1. rhombohedral GeCr2VSe6 (R3), neutral H interstitial defect, 40-site supercell: HSE06 hybrid DFT (remark: doubtful: the result may have an error that comes from the set-up or the analysis) max. atomic spin moment m_s 3.136 μ_B
2. rhombohedral ErOF, +2% biaxial strain parallel to (0001): DFT (PBEsol) max. atomic spin moment m_s 2.866 μ_B, strain energy 6.985 meV atom⁻¹, half-trace of the in-plane stress tensor (compression negative) 4.592 GPa
3. orthorhombic SrNiF4 (010) surface (Cmc2_1), 21.5 Å thick: HISS (remark: not the ground state) max. atomic spin moment m_s 1.816 μ_B
4. cubic Cr2AgS4 (Fd-3m), tetrahedral spin order: AM05 max. atomic spin moment m_s 2.634 μ_B, relative energy (ferromagnetic start = 0) 116.4 meV per Cr atom
5. cubic C4H12Br4FeP (F-43m): DFT-LDA max. atomic spin moment m_s 3.622 μ_B
6. rhombohedral TiV3O6 (R3): r²SCAN+rVV10 max. atomic spin moment m_s 1.871 μ_B, mixing enthalpy with respect to R-3c V2O3 and R-3c Ti2O3 -33.45 meV atom⁻¹
7. trigonal ZrVI6 (P-31m), under an applied pressure of 2 GPa: mBJ (remark: not the ground state) max. atomic spin moment m_s 1.474 μ_B
8. monoclinic Na2ZnFeF6 (C2/m), 1/1 SL: WC max. atomic spin moment m_s 3.640 μ_B